According to PET-MAD-S 1.6 (machine-learned potential), rhombohedral C₃TaV₅ in No. 146 has a c44 of 68.48 GPa, a Poisson's ratio from the Hill-averaged bulk and shear moduli of 0.272, a longitudinal sound speed in the polycrystalline material of 6.932 km s⁻¹, a transverse sound velocity vt of the polycrystalline aggregate of 3.881 km s⁻¹ and a θD from the mean sound velocity of 572.7 K.